First-principles data

monoclinic CaMg3Ge2 (space group C2/m) | r2SCAN | reflectivity at 450 nm: 55 % | reflectivity at 550 nm: 56 % | reflectivity at 633 nm: 53 % | reflectivity at 650 nm: 53 %
hexagonal Ca3PtAl3Ge2 (space group P-62m) | r2SCAN | reflectivity at 450 nm: 43 % | reflectivity at 550 nm: 53 % | reflectivity at 633 nm: 49 % | reflectivity at 650 nm: 49 %
TiVMoMn (space group P4mm) | r2SCAN | reflectivity at 450 nm: 58 % | reflectivity at 550 nm: 56 % | reflectivity at 633 nm: 59 % | reflectivity at 650 nm: 60 %
Ba2TiSeS3 (space group Immm) | r2SCAN+rVV10 | reflectivity at 450 nm: 32 % | reflectivity at 550 nm: 42 % | reflectivity at 633 nm: 41 % | reflectivity at 650 nm: 39 %
Sr2Pd12Si7 (space group P-6) | r2SCAN | reflectivity at 450 nm: 48 % | reflectivity at 550 nm: 53 % | reflectivity at 633 nm: 60 % | reflectivity at 650 nm: 61 %
tetragonal LaPdGa2Al (space group I-4m2) | r2SCAN | reflectivity at 450 nm: 50 % | reflectivity at 550 nm: 49 % | reflectivity at 633 nm: 50 % | reflectivity at 650 nm: 50 %
tetragonal TaCo9Al2 (space group P4/mmm) | r2SCAN | reflectivity at 450 nm: 54 % | reflectivity at 550 nm: 54 % | reflectivity at 633 nm: 58 % | reflectivity at 650 nm: 58 %
trigonal BaSrPt (space group P3m1) | r2SCAN+rVV10 | reflectivity at 450 nm: 23 % | reflectivity at 550 nm: 38 % | reflectivity at 633 nm: 50 % | reflectivity at 650 nm: 51 %